First-principles data

monoclinic ordered Zn0.2Cd0.8S0.4Te0.6 (space group Cm) by HSE => average distance from S to its 4 nearest neighbors 2.537 Å